Computed values

Compound	Space group	Case	Theory	Energy relative to the Fm-3m order [meV/atom]
Fe₆AlSnC₂ (iron aluminum tin carbide)	P4/mmm, No. 123	P4/mmm order with 33% unlike pairs	PET-OMat-S (machine-learned potential)	-6.757